Formula  Space group  Functional  Result
Ca3Mn2CoRu3P6  F222  PET-OMat-S (machine-learned potential)  unit cell volume 935.8 Å³; number of formula units Z 4; volume per atom 15.60 Å³
AgLi2PS4  I-42m  PBEsol  cell volume V (16 atoms) 309.6 Å³; volume per atom 19.35 Å³
Rh7Au  Fm-3m  HSE12s  unit cell volume (Z = 4) 444.2 Å³
Sc4HfTiIn6  I4/mmm  HISS  cell volume V (24 atoms) 517.5 Å³
MoNi3  Pm-3n  r2SCAN  unit cell volume 94.00 Å³; number of atoms in the cell 8
CoAsO4  C2/m  r2SCAN+rVV10  unit cell volume (Z = 2) 122.4 Å³
La2PbZrO6  R32  MACE-MPA-0 (machine-learned potential)  unit-cell volume (hexagonal axes, Z = 3) 520.5 Å³
Mg2HfAl5  I4/mmm  r2SCAN  unit cell volume (16 atoms) 283.0 Å³
Nb2WMo  F-43m  PBEsol  unit-cell volume (16 atoms) 260.8 Å³
HfWO5  Pm  PET-OMAD-S (machine-learned potential)  unit cell volume 95.33 Å³; number of formula units Z 1; volume per atom 13.62 Å³
rock-salt BaO  Fm-3m  r2SCAN  unit cell volume 170.2 Å³; number of formula units Z 4
InAlSeTe  P3m1  rev-vdW-DF2  conventional cell volume 243.9 Å³; number of formula units Z 2
CaPtGa2O5  Cmcm  r2SCAN  unit-cell volume 502.6 Å³; number of formula units Z 4
Al2RuGa3  R-3m  r2SCAN  unit-cell volume (hexagonal axes) 276.9 Å³; number of atoms in the cell 18; volume per atom 15.38 Å³
orthorhombic Sr2Si  Pnma  PBE  unit cell volume (Z = 4) 402.3 Å³; volume per atom 33.53 Å³
GaAl3P3Sb  Amm2  r2SCAN+SOC  cell volume V 359.5 Å³; number of formula units Z 2